Task: estimate the DFT-HSE06 result for P on the Si site (PSi) in orthorhombic MgSiP2 (Pna2_1).
Answer: ε(1+/1−) − Ev 1.76 eV and Ec − ε(1+/1−) 0.79 eV

Task: estimate the DFT-HSE06 result for CsAlGeO4 (Imm2).
Answer: calculated smallest direct gap 5.67 eV and calculated band gap including spin-orbit coupling 5.65 eV

Q: What does DFT-r2SCAN give for monoclinic lanthanum vanadium oxide LaV2O6 (C2/m) (+3% biaxial strain in the (010) plane)?
A: The largest single-site spin moment (m_max) is 0.550 μ_B, the E_strain is 5.423 meV per atom and the mean biaxial stress (tension positive) is 2.198 GPa.

Q: What does DFT-r2SCAN give for a dilute La solute in cubic hafnium zinc nitride Hf3Zn3N (Fd-3m) (remark: it replaces Hf; with a chemical potential of -0.75 eV for the replaced atom)?
A: The heat of solution with respect to the pure elemental solute is 1.04 eV.

Q: What does r²SCAN-L give for cubic Rh-Sn compound Rh7Sn (Fm-3m)?
A: The volume is 14.7 Å3/atom.

Q: What does DFT-r2SCAN give for monoclinic Sc6SbAs3S2 (C2/m)?
A: The DOS at EF is 0.31 per eV per atom.

Q: What does DFT-r2SCAN give for cubic W-Be compound WBe2 (Fd-3m)?
A: The magnetization M is 0.00 μ_B/atom.

Task: estimate the DFT-r2SCAN result for monoclinic Mg-Pd-Cu compound MgPd8Cu2 (C2/m).
Answer: interband part of Im ε(ω) at a photon energy of 3 eV 11 and interband part of Im ε(ω) at a photon energy of 5 eV 5.5

Q: What does DFT-r2SCAN give for cubic magnesium rhodium boride Mg8Rh4B (Fd-3m)?
A: The heat of formation is -0.44 eV per atom.

Q: What does DFT-r2SCAN give for orthorhombic dysprosium nickel carbide Dy4Ni13C4 (Cmmm)?
A: The avg. Bader charge (Dy) is 1.60 e, the avg. Bader charge (Ni) is -0.19 e and the avg. Bader charge (C) is -0.98 e.

Q: What does CAM-B3LYP give for hexagonal RbHgNO3Cl2 (P6_3/mmc)?
A: The calculated band-gap energy is 8.25 eV.

Q: What does DFT-r2SCAN give for tetragonal Y-Mg-Ag compound Y5MgAg4 (P4/mmm)?
A: The avg. Bader charge (Y) is 1.48 e, the avg. Bader charge (Mg) is -0.73 e and the avg. Bader charge (Ag) is -1.67 e.

Task: estimate the r²SCAN+rVV10 result for monoclinic Pu2NBr3 (C2/m).
Answer: valence-band effective DOS at 300 K 2.8e+20 cm⁻³, energy separation to the next valence band of the same spin 0.01 eV and ΔE to VB top of opposite spin 2.10 eV

Q: What does DFT-r2SCAN give for AgTiF5 (C2/c)?
A: The C46 is -0.1 GPa.

Task: estimate the r²SCAN+rVV10 result for C12H8N4NiO2 (P21/c).
Answer: energy above the convex hull 233 meV per atom, energy of cohesion 5.33 eV per atom and volumetric mass density 1.81 g cm⁻³

Q: What does DFT-r2SCAN give for orthorhombic Ta-Ru-Rh-Ir compound TaRuRhIr (Pmmm)?
A: The interband part of Im ε(ω) at a photon energy of 0.5 eV is 48, the interband part of Im ε(ω) at a photon energy of 0.75 eV is 34, the interband part of Im ε(ω) at a photon energy of 1 eV is 29, the interband part of Im ε(ω) at a photon energy of 1.25 eV is 34, the interband part of Im ε(ω) at a photon energy of 1.5 eV is 28 and the interband part of Im ε(ω) at a photon energy of 2 eV is 28.

Q: What does BEEF-vdW give for tetragonal ordered Cd0.25Hg0.75Te (I-42m) (at 3 GPa)?
A: The volume is 35.1 Å3/atom.

Task: estimate the DFT-r2SCAN result for tetragonal Hf-Mo-Pt compound Hf2MoPt (P4/mmm).
Answer: bulk modulus K 184 GPa

Q: What does DFT-r2SCAN give for orthorhombic Al3SbO6 (Cmc2_1)?
A: The volumetric mass density is 4.27 g cm⁻³, the E_compound − E_competing phases is 9 meV per atom and the energy of cohesion is 5.87 eV per atom.

Q: What does DFT-HSE06 give for Rb2ThI4Br2 (C2/m)?
A: The calculated band-gap energy is 3.99 eV.

Task: estimate the r²SCAN+rVV10 result for monoclinic Pb3SnSe2Te2 (Cm).
Answer: median energy of optical transitions 2.391 eV

Q: What does DFT-r2SCAN give for rhombohedral Cs3AsS3 (R3m)?
A: The lowest q = 0 optical phonon frequency ν_opt (minus sign if imaginary) is 39.85 cm^-1, the mean high-frequency relative permittivity is 3.708, the isotropically averaged refractive index n(λ → ∞) is 1.926 and the birefringence Δn (ne − no) is -0.105.

Task: estimate the DFT-r2SCAN result for tetragonal Y-In-Al compound Y3In2Al (P4/mmm).
Answer: real relative permittivity (n² − k²) at 633 nm -4.7 and ε2 at 633 nm 27

Task: estimate the DFT-HSE06 result for orthorhombic nickel chromium telluride NiCr2Te2 (Ibam).
Answer: calculated band-gap energy 0.21 eV